{"formula": "Ba₃F₃N", "sg": "P2₁/m", "case": "N self-interstitial", "xc": "r²SCAN with HSE06 band edges", "(2+/+) thermodynamic transition level above the valence band edge [eV]": 0.34, "(2+/+) thermodynamic transition level below the conduction band edge [eV]": 1.93, "(+/0) thermodynamic transition level above the valence band edge [eV]": 1.20, "(+/0) thermodynamic transition level below the conduction band edge [eV]": 1.08, "(0/-) thermodynamic transition level above the valence band edge [eV]": 1.77, "(0/-) thermodynamic transition level below the conduction band edge [eV]": 0.50}
{"formula": "wurtzite BeSe", "sg": "P63mc", "case": "interstitial H", "xc": "HSE06", "(+/-) thermodynamic transition level above the valence band edge [eV]": 1.47, "(+/-) thermodynamic transition level below the conduction band edge [eV]": 2.65}
{"formula": "BiCuO₂", "sg": "P2₁/m", "case": "O self-interstitial", "xc": "r²SCAN+rVV10 with HSE06 band edges", "(-/2-) thermodynamic transition level above the valence band edge [eV]": 1.16, "(-/2-) thermodynamic transition level below the conduction band edge [eV]": 0.68}
{"formula": "cubic O₃Y₂", "sg": "Ia3̄", "case": "complex of an O self-interstitial and an O self-interstitial", "xc": "PBE0", "remark": "O_i–O_i(-4) is lower with its parts further apart", "(2-/4-) thermodynamic transition level above the valence band edge [eV]": 3.26}
{"formula": "S₂Sn", "sg": "Fd3̄m", "case": "Al replacing Sn", "xc": "DD-RSH-CAM", "(+/-) thermodynamic transition level above the valence band edge [eV]": 0.92, "(+/-) thermodynamic transition level below the conduction band edge [eV]": 1.58}
{"formula": "Ag₂GeHgS₂Te₂", "sg": "C2", "case": "Ag vacancy", "xc": "r²SCAN+rVV10 with HSE06 band edges", "(0/-) thermodynamic transition level above the valence band edge [eV]": 0.04, "(0/-) thermodynamic transition level below the conduction band edge [eV]": 0.82}
{"formula": "MgMo₃S₄", "sg": "P1̄", "case": "Br replacing S, Wyckoff position 2i (0.21, 0.67, 0.2)", "xc": "r²SCAN with HSE06 band edges", "(+/0) thermodynamic transition level above the valence band edge [eV]": 1.86, "(+/0) thermodynamic transition level below the conduction band edge [eV]": 0.03}
{"formula": "LiSTl", "sg": "P4/nmm", "case": "F replacing S", "xc": "r²SCAN+rVV10 with HSE06 band edges", "(+/0) thermodynamic transition level above the valence band edge [eV]": 1.51, "(+/0) thermodynamic transition level below the conduction band edge [eV]": 0.00}